r²SCAN gives CuMgF6 [R-3, No. 148] an electron m* (∥ c) of 21 mₑ.

Measurements on Hg3O2Cl2 (P21/c) find a density of 8.53 g/cm³ (monoclinic, black form). r²SCAN predicts that Hg3O2Cl2 [P2_1/c, No. 14] has a distance to the convex hull of 9 meV atom⁻¹, an E_coh of 1.96 eV per atom, a D_calc of 8.43 g cm⁻³ and a SOC-corrected formation energy of -0.573 eV per atom.

r2SCAN+rVV10 predicts that S-As glass (38 at.% As, balance S) (remark: a learned potential made the glass; its conductivities tend to be high) has a Cahill-Pohl minimum thermal conductivity at room temperature of 0.32 W m⁻¹ K⁻¹, a Cahill-Pohl minimum thermal conductivity at high temperature of 0.32 W m⁻¹ K⁻¹, a longitudinal sound velocity of 2.52 km s⁻¹ and a shear wave speed of 1.33 km s⁻¹.

r²SCAN gives Zr4MoC5 [R-3m, No. 166] a real part of the dielectric constant at a wavelength of 633 nm of 3.3 and an imaginary part of the relative permittivity at 633 nm of 13.

r2SCAN+rVV10 predicts that LuOBr [P4/nmm] has a maximum phonon frequency of 653 1/cm, an ω_LO,max at Γ of 599 1/cm, an average phonon wavenumber of 238 1/cm, a Debye temperature θ_D from the average phonon frequency of 457 K, a maximum phonon gap of 169 1/cm and a zero-point energy (ZPE) of 44.3 meV atom⁻¹.

r2SCAN with spin–orbit coupling predicts that holes in C16H22CdN4O8 [P-1] has a Seebeck coefficient (1e+18 cm⁻³ doping, 300 K) of 642 uV/K, a Seebeck coefficient (1e+19 cm⁻³ doping, 300 K) of 444 uV/K, a Seebeck coefficient (1e+20 cm⁻³ doping, 300 K) of 246 uV/K and a Seebeck coefficient (1e+21 cm⁻³ doping, 300 K) of 54 uV/K.

r²SCAN predicts that YPd4As2 [P42/mnm] has a shear elastic modulus of 37.7 GPa, a modulus of elasticity of 104 GPa, a Poisson's coefficient ν of 0.38, a D_calc of 9.21 g cm⁻³, an inverse volume compressibility of 144 GPa and an A^U of 0.32.

r2SCAN+rVV10 gives the Th2PtAs2 (10-13) surface [P6_3/mmc, No. 194] a workfunction of 3.66 eV.

r²SCAN gives ordered Rb0.25K0.5Li0.25Pb [Cmcm, No. 63] a distance to the convex hull of 0.0 meV atom⁻¹, an E_coh of 2.29 eV per atom, a D_calc of 5.56 g cm⁻³ and a SOC-corrected formation energy of -0.401 eV per atom.

GGA-PBEsol gives MgAl5 [P-6m2, No. 187] an ab-plane electron-phonon resistivity at room temperature of 5.042 uOhm cm, a c-axis ρ_e-ph at room temperature of 4.916 uOhm cm, an electron-phonon coupling strength λ of 0.475 and a conduction-electron mean free path at room temperature of 14.54 nm.

r2SCAN+rVV10 predicts that Gd3Au3Bi4 [I-43d] has a maximum phonon frequency of 149 1/cm, an average phonon wavenumber of 87 1/cm, a Debye temperature θ_D from the average phonon frequency of 168 K, a maximum phonon gap of 0 1/cm, a zero-point energy (ZPE) of 16.3 meV atom⁻¹ and a constant-volume specific heat capacity at 298 K of 0.129 J/(g K).

HSE predicts that the vacancy-W pair (V(Zn)–W(In)) in InGaZnO4 (indium gallium zinc oxide) [P2/m, No. 10] (ordered alloy phase) has a binding energy E_b for E_F at the CBM (isolated defects minus complex) of 1.28 eV.

GGA-PBEsol gives W3Ir [Pm-3n] a lowest Γ-point phonon frequency excluding acoustic modes (imaginary reported as negative) of 88.26 1/cm.

r²SCAN gives MnCo4Ni4 [I4/mmm] an elastic modulus C13 of 168.8 GPa, an elastic modulus C33 of 277.7 GPa, an elastic modulus C44 of 137.9 GPa, a maximum site-projected spin moment of 3.559 μB, a Poisson's ratio (Voigt–Reuss–Hill average) of 0.302 and a polycrystalline P-wave velocity of 6.021 km s⁻¹.

r2SCAN+DMFT at 600 K with a fixed double counting predicts that YFeAl [Imma, No. 74] (double counting: fixed, bands: r2scan, kelvin: 600) has a magnetic-ion share of the DMFT DOS at the gap edge where that share is smaller (0 if gapless or if a wide band sets the gap) of 0.00 %.

r2SCAN+rVV10 with HSE06 band edges gives substitutional C on the P site in Sr3In2P4 [Pnnm, No. 58] (4g site at (0.24, 0.57, 0), under growth conditions most favorable to the defect) a defect formation energy E^f for a mid-gap Fermi level of 3.12 eV.

r²SCAN gives SrWN3 [P1] an elastic tensor component C44 of 50.3 GPa, an elastic tensor component C55 of 71.9 GPa, an elastic tensor component C66 of 63.1 GPa, an elastic tensor component C14 of 6.6 GPa, an elastic tensor component C15 of 17.8 GPa and an elastic tensor component C16 of 6.0 GPa.

r2SCAN+rVV10 predicts that KTl2GaI4 [P2/m] has a distance to the convex hull of 66 meV atom⁻¹, an E_coh of 2.64 eV per atom, a D_calc of 5.27 g cm⁻³ and a SOC-corrected formation energy of -0.783 eV per atom.

r2SCAN+rVV10 predicts that Ra2US6 [P42/nmc] has a magnetic moment at the U site of 1.90 μB.

r²SCAN gives Ca3ScZr2As6 [C2/m] an Im ε_inter at ħω = 0.5 eV of 17, an Im ε_inter at ħω = 0.75 eV of 9.8, an Im ε_inter at ħω = 1 eV of 8.2, an Im ε_inter at ħω = 1.25 eV of 15, an Im ε_inter at ħω = 1.5 eV of 14 and an Im ε_inter at ħω = 2 eV of 13.

r2SCAN+rVV10 gives ordered SrAuSb0.5P0.5 [P-6m2, No. 187] a L* value of 75, a CIELAB a* (+ red, − green) of -3, a b* (CIELAB color) of 2 and a CIELAB chroma of 4.

r²SCAN gives Nb5Pd2 [I4/mmm] a ΔH_f of -0.19 eV per atom.

HSE gives Hf2GaC [R-3m, No. 166] a D(E) averaged from about 0.4 eV below to about 0.4 eV above E_F of 0.225 states/eV per atom.

TM gives MnIr2Ge [Fm-3m, No. 225] a computed band-gap energy of 0.00 eV.